At the r2SCAN+rVV10 level, Fr2KLaCl6 in Fm-3m shows a mean Bader effective charge Q_B of Fr of 0.91 e, a mean Bader effective charge Q_B of K of 0.84 e, a mean Bader effective charge Q_B of La of 2.10 e and a mean Bader effective charge Q_B of Cl of -0.79 e.

At the r2SCAN meta-GGA level, Na2SrZn2S4 in C2/m shows a mean Bader effective charge Q_B of Na of 0.87 e, a mean Bader effective charge Q_B of Sr of 1.51 e, a mean Bader effective charge Q_B of Zn of 0.91 e and a mean Bader effective charge Q_B of S of -1.27 e.

According to r2SCAN+U, Ca2MnScO6 in P21/c has a mean Bader effective charge Q_B of Ca of 1.60 e, a mean Bader effective charge Q_B of Mn of 2.05 e, a mean Bader effective charge Q_B of Sc of 2.06 e and a mean Bader effective charge Q_B of O of -1.22 e.

At the r2SCAN meta-GGA level, Au2GaAl in P21/c shows a mean Bader effective charge Q_B of Au of -1.25 e, a mean Bader effective charge Q_B of Ga of 0.59 e and a mean Bader effective charge Q_B of Al of 1.90 e.

At the r2SCAN meta-GGA level, Ba2Au3Ge5 in Ibam shows a mean Bader effective charge Q_B of Ba of 1.31 e, a mean Bader effective charge Q_B of Au of -0.80 e and a mean Bader effective charge Q_B of Ge of -0.04 e.

At the r2SCAN+rVV10 level, SrZrBi3 in Pbcm shows a mean Bader effective charge Q_B of Sr of 1.38 e, a mean Bader effective charge Q_B of Zr of 1.28 e and a mean Bader effective charge Q_B of Bi of -0.89 e.

According to r2SCAN+rVV10, Au5Bi2Sb2 in C2/m has a mean Bader effective charge Q_B of Au of -0.44 e, a mean Bader effective charge Q_B of Bi of 0.58 e and a mean Bader effective charge Q_B of Sb of 0.52 e.

According to r2SCAN meta-GGA, SrScHfPt2 in I-4m2 has a mean Bader effective charge Q_B of Sr of 1.36 e, a mean Bader effective charge Q_B of Sc of 1.51 e, a mean Bader effective charge Q_B of Hf of 1.43 e and a mean Bader effective charge Q_B of Pt of -2.15 e.

According to r2SCAN meta-GGA, Th2Se5 in Pbcn has a mean Bader effective charge Q_B of Th of 2.24 e and a mean Bader effective charge Q_B of Se of -0.90 e.

According to r2SCAN+rVV10, K2SnAsH in P21/m has a mean Bader effective charge Q_B of K of 0.77 e, a mean Bader effective charge Q_B of Sn of 0.22 e, a mean Bader effective charge Q_B of As of -1.22 e and a mean Bader effective charge Q_B of H of -0.54 e.

According to r2SCAN+rVV10, C8H11N5 in P-1 has a mean Bader effective charge Q_B of C of 0.27 e and a mean Bader effective charge Q_B of N of -0.70 e.

According to r2SCAN+rVV10, C16H12I2MnN8 in C2/c has a mean Bader effective charge Q_B of Mn of 1.37 e, a mean Bader effective charge Q_B of C of 0.56 e, a mean Bader effective charge Q_B of N of -1.30 e, a mean Bader effective charge Q_B of H of 0.12 e and a mean Bader effective charge Q_B of I of -0.66 e.

At the r2SCAN meta-GGA level, CaNi2In in Pmma shows a mean Bader effective charge Q_B of Ca of 1.32 e, a mean Bader effective charge Q_B of Ni of -0.44 e and a mean Bader effective charge Q_B of In of -0.44 e.

At the r2SCAN meta-GGA level, SrPd6Ag6 in Immm shows a mean Bader effective charge Q_B of Sr of 1.46 e, a mean Bader effective charge Q_B of Pd of -0.28 e and a mean Bader effective charge Q_B of Ag of 0.04 e.

According to r2SCAN meta-GGA, BiInSnO6 in P42nm has a mean Bader effective charge Q_B of Bi of 2.66 e, a mean Bader effective charge Q_B of In of 2.04 e, a mean Bader effective charge Q_B of Sn of 2.61 e and a mean Bader effective charge Q_B of O of -1.22 e.

According to r2SCAN+rVV10, C5H4N6O4 in Pca21 has a mean Bader effective charge Q_B of C of 0.83 e, a mean Bader effective charge Q_B of H of 0.21 e, a mean Bader effective charge Q_B of O of -0.51 e and a mean Bader effective charge Q_B of N of -0.49 e.

According to r2SCAN meta-GGA, MgRuSi in P4/nmm has a mean Bader effective charge Q_B of Mg of 1.59 e, a mean Bader effective charge Q_B of Ru of -1.33 e and a mean Bader effective charge Q_B of Si of -0.26 e.

According to r2SCAN meta-GGA, Mg6GaSn in P4/mmm has a mean Bader effective charge Q_B of Mg of 1.20 e, a mean Bader effective charge Q_B of Ga of -3.80 e and a mean Bader effective charge Q_B of Sn of -3.37 e.

At the r2SCAN meta-GGA level, Ni2AlSi in P4/mmm shows a mean Bader effective charge Q_B of Ni of -1.11 e, a mean Bader effective charge Q_B of Al of 1.78 e and a mean Bader effective charge Q_B of Si of 0.45 e.

At the r2SCAN meta-GGA level, Li5MgAu6 in P2/m shows a mean Bader effective charge Q_B of Li of 0.86 e, a mean Bader effective charge Q_B of Mg of 1.62 e and a mean Bader effective charge Q_B of Au of -0.99 e.

According to r2SCAN+rVV10, C10H13CuN3O6 in P-1 has a mean Bader effective charge Q_B of N of -1.01 e, a mean Bader effective charge Q_B of H of 0.24 e, a mean Bader effective charge Q_B of Cu of 1.16 e, a mean Bader effective charge Q_B of C of 0.58 e and a mean Bader effective charge Q_B of O of -1.17 e.

At the r2SCAN+rVV10 level, TlAgIn2Cl8 in R-3 shows a mean Bader effective charge Q_B of Tl of 0.82 e, a mean Bader effective charge Q_B of Ag of 0.65 e, a mean Bader effective charge Q_B of In of 1.66 e and a mean Bader effective charge Q_B of Cl of -0.60 e.

At the r2SCAN+rVV10 level, C4H16Ga2MnN4S4 in C2/c shows a mean Bader effective charge Q_B of N of -1.17 e, a mean Bader effective charge Q_B of H of 0.22 e, a mean Bader effective charge Q_B of Mn of 1.41 e, a mean Bader effective charge Q_B of Ga of 1.30 e, a mean Bader effective charge Q_B of C of 0.33 e and a mean Bader effective charge Q_B of S of -1.03 e.

At the r2SCAN meta-GGA level, MgZr3Rh2 in P4mm shows a mean Bader effective charge Q_B of Mg of 1.47 e, a mean Bader effective charge Q_B of Zr of 0.76 e and a mean Bader effective charge Q_B of Rh of -1.88 e.

According to r2SCAN meta-GGA, ZrPt2Zn2 in P21/m has a mean Bader effective charge Q_B of Zr of 1.79 e, a mean Bader effective charge Q_B of Pt of -1.18 e and a mean Bader effective charge Q_B of Zn of 0.28 e.

At the r2SCAN meta-GGA level, FeNb4C2S4 in P2/m shows a mean Bader effective charge Q_B of Fe of 1.08 e, a mean Bader effective charge Q_B of Nb of 1.72 e, a mean Bader effective charge Q_B of C of -1.90 e and a mean Bader effective charge Q_B of S of -1.03 e.

According to r2SCAN meta-GGA, GdNiAl4 in Cmcm has a mean Bader effective charge Q_B of Gd of 1.31 e, a mean Bader effective charge Q_B of Ni of -3.65 e and a mean Bader effective charge Q_B of Al of 0.59 e.

According to r2SCAN meta-GGA, VRh3Pt12 in P4/mmm has a mean Bader effective charge Q_B of V of 1.43 e, a mean Bader effective charge Q_B of Rh of 0.26 e and a mean Bader effective charge Q_B of Pt of -0.18 e.

At the r2SCAN+rVV10 level, Tl3CeU2Te6 in C2/m shows a mean Bader effective charge Q_B of Tl of 0.49 e, a mean Bader effective charge Q_B of Ce of 1.66 e, a mean Bader effective charge Q_B of U of 1.69 e and a mean Bader effective charge Q_B of Te of -1.08 e.

At the r2SCAN meta-GGA level, CoAlAm3S7 in P63 shows a mean Bader effective charge Q_B of Co of 0.78 e, a mean Bader effective charge Q_B of Al of 2.36 e, a mean Bader effective charge Q_B of Am of 1.74 e and a mean Bader effective charge Q_B of S of -1.19 e.

According to r2SCAN+rVV10, α-TcCl3 has a mean Bader effective charge Q_B of Tc of 1.25 e and a mean Bader effective charge Q_B of Cl of -0.42 e.

According to r2SCAN meta-GGA, CmPd3 in Pm-3m has a mean net atomic charge of curium from Bader analysis of 1.41 e and a mean Bader effective charge Q_B of Pd of -0.47 e.